Computed values

In₂Te₃ [C2/m] was studied in r²SCAN+rVV10, where its solar energy absorption of an opaque layer equals 60 %, its VLT (10 nm film) equals 31 %, its width of the photon-energy range with hyperbolic dispersion equals 0.00 eV and its average imaginary part of the interband relative permittivity (800–2500 nm) equals 6.0.

Cu₂GeTeSe₂ [Imm2] was studied in r2SCAN, where its solar energy absorption of an opaque layer equals 64 %, its VLT (10 nm film) equals 47 %, its width of the photon-energy range with hyperbolic dispersion equals 0.00 eV and its average imaginary part of the interband relative permittivity (800–2500 nm) equals 8.7.